We ran r2SCAN on Cu9Pd2La3 (space group Immm, orthorhombic) and found that its plasma energy is 3.49 eV, its √⟨v_F²⟩ is 4.54 ×10⁵ m/s, its ρ·λ is 19.7 ×10⁻¹⁶ Ω m², its ħω_p,min is 2.77 eV, its ωp,max is 4.48 eV and its ρ0λ along the best axis is 12.7 ×10⁻¹⁶ Ω m².
We ran r2SCAN on BaNiSi (space group Cmce) and found that its plasma energy is 2.92 eV, its √⟨v_F²⟩ is 3.18 ×10⁵ m/s, its ρ·λ is 19.5 ×10⁻¹⁶ Ω m², its ħω_p,min is 1.74 eV, its ωp,max is 3.40 eV and its ρ0λ along the best axis is 14.7 ×10⁻¹⁶ Ω m².
When In2Co3Mg (space group P4/mmm, tetragonal) is calculated with r2SCAN, the plasma energy is 3.22 eV, the √⟨v_F²⟩ is 3.86 ×10⁵ m/s, the ρ·λ is 20.1 ×10⁻¹⁶ Ω m², the ħω_p,min is 2.69 eV, the ωp,max is 3.45 eV and the ρ0λ along the best axis is 17.4 ×10⁻¹⁶ Ω m².
We ran r²SCAN+U on RuCrCoO6 (space group P42nm, tetragonal) and found that its plasma energy is 0.55 eV, its √⟨v_F²⟩ is 1.04 ×10⁵ m/s, its ρ·λ is 195 ×10⁻¹⁶ Ω m², its ħω_p,min is 0.37 eV, its ωp,max is 0.62 eV and its ρ0λ along the best axis is 165 ×10⁻¹⁶ Ω m².
We ran r2SCAN on Al3Ta2Ti4N3 (space group C2/c, monoclinic) and found that its plasma energy is 3.61 eV, its √⟨v_F²⟩ is 4.72 ×10⁵ m/s, its ρ·λ is 18.4 ×10⁻¹⁶ Ω m², its ħω_p,min is 1.57 eV, its ωp,max is 4.28 eV and its ρ0λ along the best axis is 13.3 ×10⁻¹⁶ Ω m².
When Mg5Y (space group P-62m, hexagonal) is calculated with r2SCAN, the plasma energy is 4.10 eV, the √⟨v_F²⟩ is 5.77 ×10⁵ m/s, the ρ·λ is 18.6 ×10⁻¹⁶ Ω m², the ħω_p,min is 3.58 eV, the ωp,max is 4.34 eV and the ρ0λ along the best axis is 18.2 ×10⁻¹⁶ Ω m².
When Th3P4-type La3Te4 is calculated with r²SCAN+rVV10, the plasma energy is 2.06 eV, the √⟨v_F²⟩ is 2.37 ×10⁵ m/s and the ρ·λ is 29.1 ×10⁻¹⁶ Ω m².
We ran r2SCAN on Sr2MgAu2 (space group Immm) and found that its plasma energy is 4.45 eV, its √⟨v_F²⟩ is 6.90 ×10⁵ m/s, its ρ·λ is 18.1 ×10⁻¹⁶ Ω m², its ħω_p,min is 3.83 eV, its ωp,max is 4.82 eV and its ρ0λ along the best axis is 16.5 ×10⁻¹⁶ Ω m².
When AlPt6Ni8 (space group P-1, triclinic) is calculated with r2SCAN, the plasma energy is 4.25 eV, the √⟨v_F²⟩ is 3.07 ×10⁵ m/s, the ρ·λ is 11.4 ×10⁻¹⁶ Ω m², the ħω_p,min is 4.17 eV, the ωp,max is 4.35 eV and the ρ0λ along the best axis is 10.6 ×10⁻¹⁶ Ω m².
When Sc2Ru3Ir (space group P63/mmc) is calculated with r2SCAN, the plasma energy is 3.86 eV, the √⟨v_F²⟩ is 3.40 ×10⁵ m/s, the ρ·λ is 12.1 ×10⁻¹⁶ Ω m², the ħω_p,min is 3.52 eV, the ωp,max is 4.45 eV and the ρ0λ along the best axis is 8.21 ×10⁻¹⁶ Ω m².
When Bi2AuSc6 (space group P-62m, hexagonal) is calculated with r2SCAN, the plasma energy is 2.00 eV, the √⟨v_F²⟩ is 2.47 ×10⁵ m/s, the ρ·λ is 31.3 ×10⁻¹⁶ Ω m², the ħω_p,min is 1.35 eV, the ωp,max is 2.90 eV and the ρ0λ along the best axis is 15.5 ×10⁻¹⁶ Ω m².
We ran r2SCAN on SnIn2La9 (space group P4/mmm, tetragonal) and found that its plasma energy is 3.12 eV, its √⟨v_F²⟩ is 3.32 ×10⁵ m/s, its ρ·λ is 18.1 ×10⁻¹⁶ Ω m², its ħω_p,min is 2.97 eV, its ωp,max is 3.20 eV and its ρ0λ along the best axis is 17.1 ×10⁻¹⁶ Ω m².
When InMg3Se4 (space group P-43m, cubic) is calculated with r²SCAN+rVV10, the plasma energy is 2.30 eV, the √⟨v_F²⟩ is 4.40 ×10⁵ m/s and the ρ·λ is 41.4 ×10⁻¹⁶ Ω m².
We ran r2SCAN on Sn4AuNiSr2 (space group Amm2, orthorhombic) and found that its plasma energy is 4.28 eV, its √⟨v_F²⟩ is 7.05 ×10⁵ m/s, its ρ·λ is 19.5 ×10⁻¹⁶ Ω m², its ħω_p,min is 3.17 eV, its ωp,max is 4.80 eV and its ρ0λ along the best axis is 15.2 ×10⁻¹⁶ Ω m².
When AlNi14Ti (space group P4/mmm, tetragonal) is calculated with r2SCAN, the plasma energy is 3.37 eV, the √⟨v_F²⟩ is 2.13 ×10⁵ m/s, the ρ·λ is 13.1 ×10⁻¹⁶ Ω m², the ħω_p,min is 2.79 eV, the ωp,max is 3.63 eV and the ρ0λ along the best axis is 12.1 ×10⁻¹⁶ Ω m².
When CaCu3Ga5 (space group Cmcm) is calculated with r2SCAN, the plasma energy is 4.53 eV, the √⟨v_F²⟩ is 6.92 ×10⁵ m/s, the ρ·λ is 17.7 ×10⁻¹⁶ Ω m², the ħω_p,min is 4.03 eV, the ωp,max is 5.09 eV and the ρ0λ along the best axis is 14.3 ×10⁻¹⁶ Ω m².